Computed values

## Pd7Sc [#225]
r²SCAN results
EFG tensor eigenvalue Vzz for Sc: 0.00 ×10²¹ V/m²

## CrMnO4V [#74]
r²SCAN+U results
me*: 6.20 m_0

## CaMg3N4Si [#88], N vacancy, site 16f at 0.1 0.42 0.45, in the growth that favours it most
r²SCAN with HSE06 band edges results
remark: further charges may be stable
formation energy in the +3 charge state with the Fermi level at the valence band maximum: -2.53 eV
formation energy in the +2 charge state with the Fermi level at the valence band maximum: -1.98 eV
formation energy in the +1 charge state with the Fermi level at the valence band maximum: -0.94 eV
formation energy in the 0 charge state with the Fermi level at the valence band maximum: 2.50 eV
formation energy in the -1 charge state with the Fermi level at the valence band maximum: 6.23 eV

## Cs2S3 [Cmc21]
HSE results
formation energy from the elements: -0.90 eV per atom

## F6PdSi [#166]
PET-MAD-S 1.6 (machine-learned potential) results
formation energy from the elements: -2.37 eV per atom

## EuMg3N4Si [#88]
r²SCAN results
magnetic moment per atom: 0.78 μB/atom

## Au4BiPd4 [#139]
r²SCAN results
V/N: 17.2 A^3/atom

## Fm-3m CeO2(110) on Fm-3m AgCl(110)
r²SCAN+rVV10 with HSE06 band edges results
VBO (CeO2 − AgCl): -1.70 eV
CBO (CeO2 − AgCl): -0.59 eV

## CoGeIrTi [#119]
r²SCAN results
average interband dielectric loss factor ε″ over the 800–2500 nm band: 30

## Ag3S3SeV [#160]
r²SCAN+rVV10 results
average frequency weighted by the Ag partial VDOS: 87 cm^-1
average frequency weighted by the V partial VDOS: 279 cm^-1
average frequency weighted by the Se partial VDOS: 152 cm^-1
average frequency weighted by the S partial VDOS: 265 cm^-1

## Ca3Ga2N4 [#15]
r²SCAN results
46 component of the elastic stiffness tensor in Voigt notation: 25.9 GPa

## AuSbTe(010) slab [#15], top layer AuSb, then Te
r²SCAN+rVV10 results
perpendicular relaxation of the outermost antimony atoms away from the slab's central plane: -0.15 Å
perpendicular relaxation of the outermost gold atoms away from the slab's central plane: -0.46 Å